First-principles data

According to at 0 K, r2SCAN+rVV10, chalcopyrite magnesium silicon arsenide has a max. clamped EO coefficient r_ij of 3.07 pm/V, a n³r^S in the optimum orientation of 78.2 pm/V and a maximum ratio of clamped n³r to the dielectric constant in the field direction of 7.27 pm/V.
According to r2SCAN meta-GGA, CaYO(BO3) (space group Pnma, orthorhombic) has a mean vibrational wavenumber of the Ca sublattice of 226 cm-1, a mean vibrational wavenumber of the Y sublattice of 199 cm-1, a mean vibrational wavenumber of the B sublattice of 884 cm-1 and a mean vibrational wavenumber of the O sublattice of 459 cm-1.
At the r2SCAN + SOC level, free carriers (electrons) in α-beryllium dihydride (space group Ibam, orthorhombic) shows a 600 K Seebeck coefficient when doped to 1e+18 carriers per cubic centimeter of -557 μV/K, a 600 K Seebeck coefficient when doped to 1e+19 carriers per cubic centimeter of -360 μV/K, a 600 K Seebeck coefficient when doped to 1e+20 carriers per cubic centimeter of -177 μV/K and a 600 K Seebeck coefficient when doped to 1e+21 carriers per cubic centimeter of -83 μV/K.
According to r2SCAN meta-GGA, half-Heusler ScRhTe (remark: signs depend on the cell's orientation) has a nonlinear optical coefficient d14 of -438 pm/V.
At the r2SCAN+rVV10 level, Se2O2F2 (space group C2, monoclinic) (remark: without LO-TO splitting) shows a maximum zone-center phonon frequency (no LO-TO splitting) of 815 cm-1.
According to r2SCAN meta-GGA, VFeF6 (space group R-3, rhombohedral) (-1% biaxial strain in the (0001) plane) has a lowest zone-centre optic mode frequency (negative when imaginary) of 126.5 cm-1.
According to r2SCAN meta-GGA, Y(OH)2Cl (space group P21/m, monoclinic) has a r²SCAN energy gap without spin-orbit interaction of 5.22 eV.
According to r2SCAN+rVV10 with HSE06 band edges, orthorhombic Pb3O4 (100) on top of cubic AlAs (110) has a hole barrier from Pb3O4 into AlAs of -0.77 eV and an electron barrier from AlAs into Pb3O4 of -1.01 eV.
At the DFT (PBEsol) level, Ge5SiN8 (space group R-3m, rhombohedral) shows a birefringence n_∥ − n_⊥ relative to the optic axis of -0.020.
According to HSE06 hybrid DFT, UCo3 (space group R-3m, rhombohedral) has an average DOS within approximately ±0.4 eV of the Fermi level of 0.736 states/eV per atom.
At the r2SCAN meta-GGA level, Hf5O2 (space group C2/c, monoclinic) shows a N(E_F) of 0.26 per eV per atom.
At the r2SCAN meta-GGA level, V12GeAs3 (space group Fm-3, cubic) shows a cell volume per atom of 13.1 Å3/atom.
According to r2SCAN shifted to the HSE06 gap, neodymium metaborate (space group C2/c, monoclinic) has a n(0) of 1.73, a high-frequency dielectric constant of 3.01, a refractive index at a wavelength of 589 nm of 1.75, a long-wavelength birefringence of 0.074, a birefringence at a wavelength of 589 nm of 0.077 and an Abbe number of 70. In experiments on NdB3O6 (C2/c), the refractive index is 1.78 (at 589 nm, middle principal value).
According to HSE06 hybrid DFT, Zn3GaAlSe6 (space group R3, rhombohedral) has a high-frequency dielectric constant of 5.89, an index of refraction (n) of 2.43, an optical anisotropy Δn of 0.034, an electronic zero-frequency reflectivity R(0) of 0.173 and an electronic polarisability of 39.0 Å³ per formula unit.
At the r2SCAN+rVV10 level, Ba2SrI6 (space group P-62m, hexagonal) shows an effective mass of conduction electrons within the a–b plane of 0.55 m_e and an electron effective mass along c of 0.47 m_e.
At the r2SCAN+rVV10 level, amorphous Hf56Si29Sc15 oxide (remark: a learned potential made the glass) shows an electronic dielectric constant of 3.63 and a static permittivity ε_s of 13.8.
According to r2SCAN meta-GGA, Y2Be2SiO7 (space group P-421m, tetragonal) has an effective mass of electrons of 0.78 m_e.
According to r2SCAN meta-GGA, Zr2PdPtSn2 (space group Pm, monoclinic) has a shortest Pd–Sn distance of 2.74 Å, a shortest Pt–Sn distance of 2.75 Å, a shortest Zr–Pd distance of 2.75 Å and a shortest Zr–Pt distance of 2.75 Å.
At the r2SCAN+U level, BaMo2(PO4)3 (space group R-3c) shows a volumetric mass density of 3.96 g/cc.
At the r2SCAN meta-GGA level, half-Heusler HoAuSn (remark: 4f levels left out) shows an energy above the ground-state hull of 0.0 meV/atom, a volumetric mass density of 10.82 g/cc and a formation energy with SOC of -0.974 eV/atom.
At the r2SCAN+U level, NiNbO3 (space group P-1) (remark: without scattering by spins) shows a lattice thermal conductivity along the a axis at 300 K from the Boltzmann transport equation with r2SCAN+U of 10.42 W m-1 K-1, a b-axis κ_L at 300 K from the phonon BTE with r2SCAN+U of 9.56 W m-1 K-1, a κ_L along c at 300 K (r2SCAN+U, phonon BTE) of 10.28 W m-1 K-1, a phonon thermal conductivity κ_ph in the direction where it is highest, from the Boltzmann equation with r2SCAN+U at 300 K of 10.44 W m-1 K-1 and an orientation-averaged κ_ph at 300 K with all elements monoisotopic (Boltzmann transport, r2SCAN with a Hubbard U correction) of 9.94 W m-1 K-1.
According to r2SCAN meta-GGA, Mg6Rh (space group Cmcm, orthorhombic) has a reflectivity for light of wavelength 450 nm of 70 %, a reflectivity for light of wavelength 550 nm of 67 %, a reflectivity for light of wavelength 633 nm of 68 % and a reflectivity for light of wavelength 650 nm of 69 %.
At the r2SCAN+rVV10, without spin-orbit coupling, averaged at 300 K, over all directions level, LiLa(CN2)2 (space group P21/m, monoclinic) shows an average effective mass of holes of 1.11 m_e.
At the r2SCAN meta-GGA level, beta-MoNi4 shows a mean Mo Bader volume of 12.8 Å³ and a mean Ni Bader volume of 11.0 Å³.